First-principles data

- O1 Ra3 Sb2 (Cmcm, No. 63): r2SCAN+rVV10 unit cell volume (Z = 4) 886.1 Å³, volume per atom 36.92 Å³
- Li2 O9 Si4 (P-1, No. 2): r2SCAN+rVV10 volume of the unit cell 417.0 Å³, number of formula units Z 2